rock-salt KCl was studied in PBE, where its cell volume equals 259.4 Å³ and its number of atoms in the cell equals 8.

monoclinic Ni(SCN)2 (space group C2/m) was studied in r2SCAN+rVV10, where its cell volume (14 atoms) equals 218.8 Å³.

Within r2SCAN, tetragonal Y10C3Sb4 (space group I4/mmm) is found to have a cell volume (Z = 2) of 820.8 Å³.

Within r2SCAN, hexagonal TaP2 (space group P6/mmm) is found to have a cell volume (3 atoms) of 43.86 Å³ and a volume per atom of 14.62 Å³.

Within PBE, monoclinic TaNbSb2 (space group Cm) is found to have a cell volume of 347.8 Å³ and a number of formula units Z of 4.

Within SG4, TaCu3 (space group P63/mmc) is found to have a cell volume of 104.6 Å³ and a number of atoms in the cell of 8.

tetragonal MgRh3Zn2 (space group P4/mmm) was studied in r2SCAN, where its cell volume equals 82.68 Å³ and its number of formula units Z equals 1.

Within MACE-MPA-0 (machine-learned potential), orthorhombic YAlGe (space group Cmcm) is found to have a cell volume (12 atoms) of 244.7 Å³.

Hf3TeSe6 (space group P21/m) was studied in r2SCAN+rVV10, where its cell volume equals 508.8 Å³, its number of formula units Z equals 2 and its volume per atom equals 25.44 Å³.

hexagonal K2MgSbI (space group P63/mmc) was studied in optB86b-vdW, where its cell volume (10 atoms) equals 374.6 Å³.

L12 Ni3Ge was studied in r2SCAN-L, where its cell volume equals 44.92 Å³ and its number of atoms in the cell equals 4.

antiperovskite Co4N was studied in PET-OMat-S (machine-learned potential), where its cell volume equals 51.44 Å³ and its number of formula units Z equals 1.

Ba4Mg2P3Cl3 (space group C2/m) was studied in SevenNet-0 (machine-learned potential), where its cell volume equals 785.2 Å³, its number of atoms in the cell equals 24 and its volume per atom equals 32.72 Å³.

Ag10Ge3S11 (space group P-1) was studied in r2SCAN, where its cell volume (48 atoms) equals 1009 Å³.

hexagonal GeTe (space group P63/mmc) was studied in r2SCAN, where its cell volume equals 108.9 Å³ and its number of formula units Z equals 2.

Within r2SCAN, hexagonal K2GdF6 (space group P-62m) is found to have a cell volume of 137.2 Å³, a number of formula units Z of 1 and a volume per atom of 15.24 Å³.

cubic MgTi3C (space group Pm-3m) was studied in MS-PBEl, where its cell volume (Z = 1) equals 77.54 Å³.

tetragonal K2MnV2O7 (space group P-421m) was studied in PBE+U, where its cell volume equals 435.6 Å³ and its number of atoms in the cell equals 24.

monoclinic TiSiO4 (space group P2) was studied in PBEsol, where its cell volume equals 286.4 Å³ and its number of formula units Z equals 3.

Within AM05, trigonal Ta2W3Mo4 (space group P-3m1) is found to have a cell volume (9 atoms) of 141.7 Å³.

Within r2SCAN, monoclinic Ca3AlGa2Si2TaO14 (space group C2) is found to have a cell volume (Z = 2) of 559.9 Å³ and a volume per atom of 12.17 Å³.

Within r2SCAN+rVV10, RbTl2CdBr5 (space group I4/mcm) is found to have a cell volume (Z = 4) of 1170 Å³.

Within r2SCAN, cubic NaLiS (space group F-43m) is found to have a cell volume of 233.2 Å³, a number of formula units Z of 4 and a volume per atom of 19.43 Å³.

Within r2SCAN+rVV10, monoclinic Li3Sm2DyTe6 (space group C2/m) is found to have a cell volume of 695.8 Å³ and a number of formula units Z of 2.